compound, symmetry, system, method, remark, result
Li3TaO4, P2/c, temp. 300 K, r²SCAN, -, lattice thermal conductivity within one 100 nm grain (a) 2.6 W/(m K); lattice thermal conductivity within one 100 nm grain (b) 2.2 W/(m K); lattice thermal conductivity within one 100 nm grain (c) 3.2 W/(m K)
a-Hf16.67Si16.67O66.67 (at.%), -, Ge(Hf), HSE, this method failed its lab check; a learned potential made the glass, standard deviation over sites of the transition level above valence band (0/-1) 0.38 eV; standard deviation over sites of the transition level above valence band (-1/-2) 0.42 eV; standard deviation over sites of the transition level above valence band (0/-2) 0.38 eV
RhPd2In3, P4/mmm, -, PET-MAD-S 1.6 (machine-learned potential), -, lowest optical phonon at the zone centre (negative if imaginary) 69.33 cm⁻¹
Si substituting for Ga at the As-terminated ErAs(001)/GaAs(001) interface, -, 1.56·10¹⁴ at./cm², r²SCAN, a nearly equal site gives another shift; the Fermi level reaches a band edge; a lone dopant may differ; an idealized interface; this method failed its lab check on Si and Ge, electron barrier 0.48 eV; hole barrier 0.48 eV
cubic Cs2AgInCl6, -, -, GGA-PBEsol, -, formation energy -1.45 eV/atom
CoNiVSi3, I2_12_12_1, -, r²SCAN, -, calculated band gap 0.25 eV
Sn5Ge10Pb, P3m1, +2% biaxial strain in the (0001) plane, r²SCAN, -, "density of states within about 0.4 eV of the Fermi level 0.100 states/eV per atom; mean in-plane stress, positive in tension 2.213 GPa"
C12H36Cl2P4W, I-42m, -, r²SCAN+rVV10, -, calculated least direct gap 1.71 eV; calculated band gap with spin-orbit coupling 1.32 eV
CuAlCl4, Pna2_1, -, r²SCAN+rVV10, -, field gradient Vzz (Cu) 1.36 ×10²¹ V/m²; field gradient's asymmetry (Cu) 0.87; quadrupole coupling size (Cu) 7.25 MHz; highest NQR line (Cu) 4.06 MHz; field gradient Vzz (Al) 0.15 ×10²¹ V/m²; field gradient's asymmetry (Al) 0.98
YAuIn, P-62m, -, r²SCAN, -, "electrons per atom (filled shells, Y 4d) 2.1; band centre from the Fermi level (filled shells, Y 4d) -2.52 eV; electrons per atom (filled shells, Au 5d) 9.5; band centre from the Fermi level (filled shells, Au 5d) -5.26 eV; electrons per atom (filled shells, In 5s) 1.2; band centre from the Fermi level (filled shells, In 5s) -6.04 eV"
Li2Ga7 (11-1), Cm, -, r²SCAN, may be polar, surface energy 0.84 J/m2
ZrAgZn2, Cmcm, -, r²SCAN, -, field gradient Vzz (Zn) 1.63 ×10²¹ V/m²; field gradient's asymmetry (Zn) 0.07; quadrupole coupling size (Zn) 4.82 MHz; highest NQR line (Zn) 1.44 MHz
Ag2SiS3, Cmc2_1, holes in the valence band, HSE06+SOC, -, Seebeck coefficient at 900 K (doping 1e+18 per cm³) 679 μV/K; Seebeck coefficient at 900 K (doping 1e+19 per cm³) 481 μV/K; Seebeck coefficient at 900 K (doping 1e+20 per cm³) 286 μV/K; Seebeck coefficient at 900 K (doping 1e+21 per cm³) 122 μV/K
RaBPO5, P3_221, -, r²SCAN+SOC, -, valence spin splitting 1 meV; conduction spin splitting 0.00 meV
Zn4B6O12Se, I-43m, -, r²SCAN, -, shear modulus 89 GPa; Young's modulus 231 GPa
MgNi5Be4, P4/mmm, -, r²SCAN, -, bulk modulus 166 GPa
NaInS2, R-3m, -, r²SCAN, -, energy above hull 0.0 meV/atom; cohesive energy 3.45 eV/atom; density 3.99 g/cm³
Ca2SnGe, P21/m, -, r²SCAN, -, mean interband ε2 from 800 to 2500 nm 4.9
Bi2Te2Se(0001) with a tetragonal HfO2(101) overlayer, -, -, r²SCAN+rVV10 with HSE06 band edges, -, valence offset (film less substrate) -2.54 eV; conduction offset (film less substrate) 3.47 eV
TaAu4, I4/mmm, -, r²SCAN, -, field gradient Vzz (Ta) 12.8 ×10²¹ V/m²; field gradient's asymmetry (Ta) 0.00; quadrupole coupling size (Ta) 985 MHz; highest NQR line (Ta) 211 MHz
Mg5Ag4Bi, P4/mmm, -, r²SCAN, -, "electrons per atom (filled shells, Ag 4d) 9.9; band centre from the Fermi level (filled shells, Ag 4d) -5.44 eV; electrons per atom (filled shells, Bi 6s) 1.9; band centre from the Fermi level (filled shells, Bi 6s) -11.17 eV; electrons per atom (filled shells, Bi 6p) 3.9; band centre from the Fermi level (filled shells, Bi 6p) -3.17 eV"
α-RbN3, -, -, r²SCAN, -, mean phonon frequency (Rb) 76 cm-1; mean phonon frequency (N) 607 cm-1
La2Pd2In, Immm, -, r²SCAN, -, mean Bader basin volume (La) 23.4 Å³; mean Bader basin volume (Pd) 24.3 Å³; mean Bader basin volume (In) 27.4 Å³
TiNi6Ga, P4/mmm, -, r²SCAN, -, quadrupole coupling size (Ga) 0.859 MHz; highest NQR line (Ga) 0.429 MHz
Sc2Ge, Pnma, -, r²SCAN, -, "electrons per atom (filled shells, Sc 3d) 1.9; band centre from the Fermi level (filled shells, Sc 3d) -1.69 eV; electrons per atom (filled shells, Ge 4s) 1.4; band centre from the Fermi level (filled shells, Ge 4s) -8.89 eV; electrons per atom (filled shells, Ge 4p) 3.4; band centre from the Fermi level (filled shells, Ge 4p) -2.74 eV"
TlMgUCl6, P-31c, -, r²SCAN+U, -, "electrons per atom (filled shells, Tl 6s) 2.0; band centre from the valence band top (filled shells, Tl 6s) -5.06 eV; electrons per atom (filled shells, Tl 6p) 0.6; electrons per atom (filled shells, U 6d) 1.6; electrons per atom (filled shells, U 5f) 3.2; band centre from the valence band top (filled shells, U 5f) -0.06 eV"
Cs3Rb3Te2Se4, P-62m, -, r²SCAN+rVV10, -, hole mass (in the ab plane) 39 m_e; hole mass (along c) 0.78 m_e
CdOI2, P-1, -, r²SCAN+rVV10, -, density 5.56 g/cm³; energy above competing phases 37 meV/atom; cohesive energy 2.42 eV/atom
RuRhPt2, Cm, -, r²SCAN, -, volume 14.4 Å³/atom
In8Ga3Sn4, P-4m2, -, r²SCAN, -, resistivity times mean free path along worst axis 16.2 ×10⁻¹⁶ Ω m²
Cu8Al2Ge, C2/m, -, r²SCAN, -, volume 12.3 Å³/atom
ZrAu3Zn, C2/m, -, r²SCAN, -, permittivity at 633 nm (ε1) 2.9; permittivity at 633 nm (ε2) 23